* indium aluminum phosphide (In2AlP3) (I-4m2), electrons: r²SCAN + spin-orbit coupling highest power factor over relaxation time (300 K) 14 ×10¹⁰ W/(m K² s), highest power factor over relaxation time (600 K) 45 ×10¹⁰ W/(m K² s), highest power factor over relaxation time (900 K) 90 ×10¹⁰ W/(m K² s)
* calcium nickel oxide (CaNiO3) (P63mc), holes: r²SCAN+U + spin-orbit coupling highest power factor over relaxation time (300 K) 6.1 ×10¹⁰ W/(m K² s), highest power factor over relaxation time (600 K) 14 ×10¹⁰ W/(m K² s), highest power factor over relaxation time (900 K) 22 ×10¹⁰ W/(m K² s)
* rhombohedral Sb2Se3 (R-3m), holes: r²SCAN + spin-orbit coupling (remark: The undoped crystal's own electrons and holes change the coefficient by 10 μV/K or more up to 10¹⁸ per cm³ at 300 K, up to 10¹⁹ at 600 K and up to 10²⁰ at 900 K, and the second set's often at heavier doping and lower temperature too. Those values hang on the gap, and on giving electrons and holes the same relaxation time. r2SCAN usually makes a gap too narrow. HSE06 gives these bands a gap of 0.19 eV) highest power factor over relaxation time (300 K) 24 ×10¹⁰ W/(m K² s), highest power factor over relaxation time (600 K) 51 ×10¹⁰ W/(m K² s)
* Cu2ZnSiTe2Se2 (C2), electrons: HSE06 + spin-orbit coupling highest power factor over relaxation time (with a coefficient of at least 100 microvolt per K, 300 K) 5.2 ×10¹⁰ W/(m K² s)
* LaScO2S (P4mm), holes: HSE06 + spin-orbit coupling highest power factor over relaxation time (with a coefficient of at least 100 microvolt per K, 300 K) 6.8 ×10¹⁰ W/(m K² s)
* Bi2Ge3Te6 (R3m), electrons: r²SCAN + spin-orbit coupling (remark: The undoped crystal's own electrons and holes change the coefficient by 10 μV/K or more up to 10²⁰ per cm³ at 300 K, up to 10²⁰ at 600 K and up to 10²¹ at 900 K, and the second set's often at heavier doping and lower temperature too. Those values hang on the overlap, and on giving electrons and holes the same relaxation time. r2SCAN can close a real gap. HSE06 gives these bands no gap) highest power factor over relaxation time (300 K) 16 ×10¹⁰ W/(m K² s)
* Ga4SnSb2Se (I-42m), holes: HSE06 + spin-orbit coupling highest power factor over relaxation time (300 K) 6.4 ×10¹⁰ W/(m K² s), highest power factor over relaxation time (600 K) 24 ×10¹⁰ W/(m K² s), highest power factor over relaxation time (900 K) 46 ×10¹⁰ W/(m K² s)
* monoclinic SrAl2Si2O8 (C2/c), electrons: r²SCAN + spin-orbit coupling highest power factor over relaxation time (300 K) 2.9 ×10¹⁰ W/(m K² s), highest power factor over relaxation time (600 K) 7.9 ×10¹⁰ W/(m K² s), highest power factor over relaxation time (900 K) 15 ×10¹⁰ W/(m K² s)
* cerium titanium oxide (CeTi2O6) (C2/c), holes: HSE06 + spin-orbit coupling highest power factor over relaxation time (300 K) 14 ×10¹⁰ W/(m K² s), highest power factor over relaxation time (600 K) 24 ×10¹⁰ W/(m K² s), highest power factor over relaxation time (900 K) 27 ×10¹⁰ W/(m K² s)
* strontium titanium nitride (SrTiN2) (P4/nmm), electrons: HSE06 + spin-orbit coupling highest power factor over relaxation time (300 K) 7.5 ×10¹⁰ W/(m K² s), highest power factor over relaxation time (600 K) 14 ×10¹⁰ W/(m K² s), highest power factor over relaxation time (900 K) 20 ×10¹⁰ W/(m K² s)
* BaTeO4 (P21/c), electrons: r²SCAN + spin-orbit coupling highest power factor over relaxation time (300 K) 3.1 ×10¹⁰ W/(m K² s), highest power factor over relaxation time (600 K) 8.1 ×10¹⁰ W/(m K² s), highest power factor over relaxation time (900 K) 13 ×10¹⁰ W/(m K² s)
* Cu3TaSe2S2 (Cmm2), electrons: HSE06 + spin-orbit coupling highest power factor over relaxation time (300 K) 17 ×10¹⁰ W/(m K² s), highest power factor over relaxation time (600 K) 33 ×10¹⁰ W/(m K² s), highest power factor over relaxation time (900 K) 39 ×10¹⁰ W/(m K² s)
* Ca3P6O6N8 (P-3), holes: HSE06 + spin-orbit coupling highest power factor over relaxation time (300 K) 9.2 ×10¹⁰ W/(m K² s), highest power factor over relaxation time (600 K) 18 ×10¹⁰ W/(m K² s), highest power factor over relaxation time (900 K) 24 ×10¹⁰ W/(m K² s)
* KBO2 (R-3c), holes: r²SCAN + spin-orbit coupling highest power factor over relaxation time (300 K) 6.2 ×10¹⁰ W/(m K² s), highest power factor over relaxation time (600 K) 7.6 ×10¹⁰ W/(m K² s), highest power factor over relaxation time (900 K) 6.9 ×10¹⁰ W/(m K² s)
* ordered Sr0.75Ca0.25TiO3 (C2), electrons: r²SCAN + spin-orbit coupling highest power factor over relaxation time (300 K) 28 ×10¹⁰ W/(m K² s), highest power factor over relaxation time (600 K) 66 ×10¹⁰ W/(m K² s), highest power factor over relaxation time (900 K) 92 ×10¹⁰ W/(m K² s)
* yttrium bismuth vanadium oxide (YBiV2O8) (I-4m2), holes: HSE06 + spin-orbit coupling highest power factor over relaxation time (300 K) 9.1 ×10¹⁰ W/(m K² s), highest power factor over relaxation time (600 K) 21 ×10¹⁰ W/(m K² s), highest power factor over relaxation time (900 K) 28 ×10¹⁰ W/(m K² s)
* SrZnOTe (P63mc), electrons: r²SCAN + spin-orbit coupling highest power factor over relaxation time (300 K) 22 ×10¹⁰ W/(m K² s), highest power factor over relaxation time (600 K) 59 ×10¹⁰ W/(m K² s), highest power factor over relaxation time (900 K) 91 ×10¹⁰ W/(m K² s)
* lithium yttrium selenide (LiYSe2) (R-3m), electrons: r²SCAN + spin-orbit coupling highest power factor over relaxation time (300 K) 12 ×10¹⁰ W/(m K² s), highest power factor over relaxation time (600 K) 32 ×10¹⁰ W/(m K² s), highest power factor over relaxation time (900 K) 57 ×10¹⁰ W/(m K² s)
* Na5P3O10 (C2/c), electrons: r²SCAN + spin-orbit coupling highest power factor over relaxation time (300 K) 3.0 ×10¹⁰ W/(m K² s), highest power factor over relaxation time (600 K) 8.4 ×10¹⁰ W/(m K² s), highest power factor over relaxation time (900 K) 14 ×10¹⁰ W/(m K² s)
* CdO (R3m), electrons: r²SCAN + spin-orbit coupling (remark: The undoped crystal's own electrons and holes change the coefficient by 10 μV/K or more up to 10¹⁸ per cm³ at 300 K, up to 10¹⁸ at 600 K and up to 10¹⁹ at 900 K, and the second set's often at heavier doping and lower temperature too. Those values hang on the gap, and on giving electrons and holes the same relaxation time. r2SCAN usually makes a gap too narrow. HSE06 gives these bands a gap of 1.05 eV) highest power factor over relaxation time (300 K) 0.76 ×10¹⁰ W/(m K² s), highest power factor over relaxation time (900 K) 5.7 ×10¹⁰ W/(m K² s)
* Sb4O5Br2 (P21/c), electrons: r²SCAN + spin-orbit coupling highest power factor over relaxation time (with a coefficient of at least 100 microvolt per K, 300 K) 4.7 ×10¹⁰ W/(m K² s)
* CaPtTeO6 (P312), electrons: HSE06 + spin-orbit coupling highest power factor over relaxation time (300 K) 11 ×10¹⁰ W/(m K² s), highest power factor over relaxation time (600 K) 27 ×10¹⁰ W/(m K² s), highest power factor over relaxation time (900 K) 33 ×10¹⁰ W/(m K² s)
* strontium tin sulfide (Sr2SnS3) (Immm), electrons: HSE06 + spin-orbit coupling highest power factor over relaxation time (300 K) 28 ×10¹⁰ W/(m K² s), highest power factor over relaxation time (600 K) 74 ×10¹⁰ W/(m K² s), highest power factor over relaxation time (900 K) 110 ×10¹⁰ W/(m K² s)
* Ba3WO6 (C2/m), electrons: r²SCAN + spin-orbit coupling highest power factor over relaxation time (300 K) 9.7 ×10¹⁰ W/(m K² s), highest power factor over relaxation time (600 K) 27 ×10¹⁰ W/(m K² s), highest power factor over relaxation time (900 K) 39 ×10¹⁰ W/(m K² s)